First-principles data

r2SCAN+rVV10 run on BiInS (space group C2/m), at 600 K finished: median group speed of heat-carrying modes in the direction of best heat conduction = 1.1 km s⁻¹, median heat-carrier lifetime in the most thermally conductive direction = 12 ps
r2SCAN+rVV10 run on antimony selenoiodide (space group Pnma), at 300 K finished: median group speed of heat-carrying modes in the direction of best heat conduction = 1.3 km s⁻¹, median heat-carrier lifetime in the most thermally conductive direction = 8.5 ps
r2SCAN+rVV10 run on Mg2Cd3TeS4 (space group I-4m2), at 300 K finished: median vg of heat-carrying phonons along the direction of lowest κ = 1.7 km s⁻¹, median phonon lifetime (heat-carrying modes, minimum-κ direction) = 150 ps
r2SCAN meta-GGA run on AgMgIrF6 (space group P-31c), at 600 K finished: median vg of heat-carrying phonons along the direction of lowest κ = 1.3 km s⁻¹, median phonon lifetime (heat-carrying modes, minimum-κ direction) = 3.3 ps
r2SCAN+rVV10 run on gallium(II) sulfide (space group P-6m2), at 300 K finished: median group speed of heat-carrying modes in the direction of best heat conduction = 2.2 km s⁻¹, median heat-carrier lifetime in the most thermally conductive direction = 46 ps
r2SCAN+rVV10 run on strontium indium sulfide (space group Cccm), at 300 K finished: median group speed of heat-carrying modes in the direction of best heat conduction = 1.8 km s⁻¹, median heat-carrier lifetime in the most thermally conductive direction = 14 ps
r2SCAN+rVV10 run on 1T-hafnium diselenide, at 300 K finished: median group speed of heat-carrying modes in the direction of best heat conduction = 2.0 km s⁻¹, median heat-carrier lifetime in the most thermally conductive direction = 21 ps
r2SCAN meta-GGA run on Ba2Cu2Cd2S5 (space group C2/m), at 300 K finished: median group speed of heat-carrying modes in the direction of best heat conduction = 1.4 km s⁻¹, median heat-carrier lifetime in the most thermally conductive direction = 6.2 ps
r2SCAN+rVV10 run on AuInSe2 (space group P4_2/m), at 300 K finished: median vg of heat-carrying phonons along the direction of lowest κ = 0.77 km s⁻¹, median phonon lifetime (heat-carrying modes, minimum-κ direction) = 7.9 ps
r2SCAN+rVV10 run on CrGeSe3 (space group R-3), at 300 K finished: median vg of heat-carrying phonons along the direction of lowest κ = 1.4 km s⁻¹, median phonon lifetime (heat-carrying modes, minimum-κ direction) = 77 ps
r2SCAN+rVV10 run on vanadium pentoxide (space group C2/m), at 300 K finished: median group speed of heat-carrying modes in the direction of best heat conduction = 3.2 km s⁻¹, median heat-carrier lifetime in the most thermally conductive direction = 5.5 ps
r2SCAN+U run on gamma-manganese dioxide (space group C2/m), at 600 K finished: median vg of heat-carrying phonons along the direction of lowest κ = 3.0 km s⁻¹, median phonon lifetime (heat-carrying modes, minimum-κ direction) = 11 ps
r2SCAN+rVV10 run on CsSb2S4 (space group P-1), at 300 K finished: median vg of heat-carrying phonons along the direction of lowest κ = 0.96 km s⁻¹, median phonon lifetime (heat-carrying modes, minimum-κ direction) = 9.3 ps
r2SCAN meta-GGA run on K2Cu2ThS4 (space group C2/m), at 300 K finished: median group speed of heat-carrying modes in the direction of best heat conduction = 1.7 km s⁻¹, median heat-carrier lifetime in the most thermally conductive direction = 6.2 ps
r2SCAN meta-GGA run on BaSnTeO6 (space group P312), at 300 K finished: median vg of heat-carrying phonons along the direction of lowest κ = 1.6 km s⁻¹, median phonon lifetime (heat-carrying modes, minimum-κ direction) = 15 ps
r2SCAN meta-GGA run on Sc2(HPO3)3 (space group P6_3/m), at 300 K finished: median group velocity of heat-carrying phonons = 2.6 km s⁻¹
r2SCAN+rVV10 run on CoMnSe2 (space group P-4m2), at 300 K finished: median group speed of heat-carrying modes in the direction of best heat conduction = 1.5 km s⁻¹, median heat-carrier lifetime in the most thermally conductive direction = 13 ps
r2SCAN meta-GGA run on MAX-phase Zr2InN, at 600 K finished: median group speed of heat-carrying modes in the direction of best heat conduction = 1.7 km s⁻¹, median heat-carrier lifetime in the most thermally conductive direction = 5.1 ps
r2SCAN meta-GGA run on KNaZnO2 (space group C2/c), at 300 K finished: median vg of heat-carrying phonons along the direction of lowest κ = 1.6 km s⁻¹, median phonon lifetime (heat-carrying modes, minimum-κ direction) = 1.7 ps
r2SCAN+U+rVV10 run on CrCl3 (space group C2/m), at 600 K finished: median group speed of heat-carrying modes in the direction of best heat conduction = 2.4 km s⁻¹, median heat-carrier lifetime in the most thermally conductive direction = 4.5 ps
r2SCAN meta-GGA run on rubidium indium pyrophosphate (space group P2_1/c), at 300 K finished: median group velocity of heat-carrying phonons = 2.0 km s⁻¹
r2SCAN meta-GGA run on BiGaO3 (space group Pmc21), at 300 K finished: median vg of heat-carrying phonons along the direction of lowest κ = 1.4 km s⁻¹, median phonon lifetime (heat-carrying modes, minimum-κ direction) = 3.9 ps
r2SCAN meta-GGA run on PdAu2F8 (space group P21/c), at 600 K finished: median vg of heat-carrying phonons along the direction of lowest κ = 0.83 km s⁻¹, median phonon lifetime (heat-carrying modes, minimum-κ direction) = 4.8 ps
r2SCAN+U+rVV10 run on vanadium(III) bromide (space group P-1), at 300 K finished: median group speed of heat-carrying modes in the direction of best heat conduction = 1.5 km s⁻¹, median heat-carrier lifetime in the most thermally conductive direction = 8.6 ps